First-principles data

Q: What does HSE06+SOC give for SnGeTe2 [R3m, rhombohedral]?
A: The 300 K thermoelectric power (TEP) without doping is -51 μV K⁻¹, the 600 K thermoelectric power (TEP) without doping is -85 μV K⁻¹ and the 900 K thermoelectric power (TEP) without doping is -94 μV K⁻¹.

Q: What does DFT-HSE06 give for NaTlNbCl6 [P-31c, trigonal]?
A: The computed smallest valence-to-conduction band separation at the same k-point is 1.39 eV.